DFT (PBEsol) predicts that orthorhombic GeWO5 in Pmc21, No. 26 has a unit cell volume (14 atoms) of 171.5 Å³.
vdW-DF-cx predicts that orthorhombic SrCa2WN4 in Pmn21, No. 31 has a unit cell volume of 275.8 Å³ and a number of formula units Z of 2.
r²SCAN+rVV10 predicts that Pt2ZrS3Te3 in P3m1 has a unit cell volume of 214.9 Å³, a number of formula units Z of 1 and a volume per atom of 23.87 Å³.
hybrid DFT (HSE06) predicts that tetragonal MnCoZn4 in P4/mmm, No. 123 (remark: doubtful) has a unit cell volume of 86.34 Å³ and a number of atoms in the cell of 6.
DFT (r2SCAN) predicts that orthorhombic SrCd2AgZn in Fmm2, No. 42 has a unit cell volume of 479.6 Å³ and a number of atoms in the cell of 20.
DFT (PBEsol) gives NaInS2 in R-3m a unit cell volume (hexagonal axes) of 248.9 Å³, a number of formula units Z of 3 and a volume per atom of 20.74 Å³.
DFT-LDA predicts that tetragonal Sc2ZrIn in P4/mmm, No. 123 has a unit cell volume of 85.75 Å³ and a number of formula units Z of 1.
DFT-LDA gives monoclinic InGa3AsSb3 in Cm, No. 8 a unit cell volume of 363.4 Å³, a number of formula units Z of 2 and a volume per atom of 22.71 Å³.